compound & symmetry & method & result \\
\hline
orthorhombic thallium gallium diselenide & Pmn21 & N12 & volume of the conventional unit cell 207.4 Å³; number of atoms in the cell 8 \\
tetragonal Co1 Fe4 Ga1 & P4/mmm & DFT-PBEsol & volume of the conventional unit cell 67.59 Å³; number of atoms in the cell 6; volume per atom 11.27 Å³ \\
Zr4Si2CN & P-3m1 & DFT (LDA) & volume of the conventional unit cell 121.2 Å³; number of atoms in the cell 8; volume per atom 15.14 Å³ \\
wurtzite cadmium telluride & - & LAK & volume of the conventional unit cell (Z = 2) 150.4 Å³ \\